With r2SCAN+U, we obtain for MgFe2PdO6 (space group R3) (at 300 K) a frequency below which phonons contribute 50% of κ<sub>L</sub> in 100 nm grains of 110 cm⁻¹ and a frequency below which phonons contribute 90% of κ<sub>L</sub> in 100 nm grains of 219 cm⁻¹.